First-principles data

PET-OMAD-S+D3(BJ) (machine-learned potential) gives AuCd2InSe4 (gold cadmium indium selenide) (space group I-42m) a conventional cell volume of 428.1 Å³ and a number of atoms in the cell of 16.
r2SCAN+rVV10 gives chalcopyrite AIS a volume of the unit cell of 387.8 Å³ and a number of formula units Z of 4.
PBEsol gives InAlO3 (space group P63/mmc) a conventional cell volume of 109.3 Å³ and a number of atoms in the cell of 10.
PBEsol predicts that PSbSiZn (space group I212121) has a volume of the unit cell (16 atoms) of 361.2 Å³.
MACE-MPA-0 (machine-learned potential) predicts that BiGa3PSb (space group Cm) has a volume of the unit cell of 326.5 Å³, a number of formula units Z of 2 and a volume per atom of 27.21 Å³.
HSE06+D3(BJ) gives HfSnPtS6 (space group P3m1) a unit cell volume of 179.7 Å³, a number of atoms in the cell of 9 and a volume per atom of 19.96 Å³.
r2SCAN+U predicts that FeGe2O7Y (space group C2/m) has a unit cell volume (44 atoms) of 544.7 Å³.
r2SCAN gives the Yb-Cu-In compound YbCuIn2 (space group Cmcm) a volume of the conventional unit cell (16 atoms) of 344.7 Å³ and a volume per atom of 21.54 Å³.
PBE predicts that GdNiSn (space group Pnma) has a cell volume V of 251.9 Å³ and a number of formula units Z of 4.
AM05 gives HfAu4Ag (space group C2/m) a unit cell volume (Z = 2) of 208.9 Å³ and a volume per atom of 17.41 Å³.
BEEF-vdW gives zero-dimensional perovskite tetracesium lead hexabromide a unit-cell volume (hexagonal axes, Z = 6) of 3108 Å³ and a volume per atom of 47.09 Å³.
HSEsol gives the Ba-Sr-Pd-Al compound BaSrPdAl (space group R3m) a unit cell volume (hexagonal axes, Z = 3) of 429.9 Å³.
EAM (force field) gives the Mg-Pd-Al compound Mg2PdAl (space group P4/mmm) (remark: doubtful: it relaxed to a cell whose proportions differ from the given one's by over 8%) a unit-cell volume (4 atoms) of 74.01 Å³ and a volume per atom of 18.50 Å³.
PBEsol gives the W-Mo compound W2Mo (space group Fmmm) a unit cell volume of 187.3 Å³, a number of atoms in the cell of 12 and a volume per atom of 15.61 Å³.
r2SCAN predicts that the Ti-Ru-Al compound TiRu2Al (space group P4/mmm) has a unit cell volume of 55.22 Å³ and a number of formula units Z of 1.
HSE06 predicts that Mn6NO (space group R-3) (remark: not the ground state; doubtful) has a cell volume V (hexagonal axes) of 223.2 Å³, a number of atoms in the cell of 24 and a volume per atom of 9.300 Å³.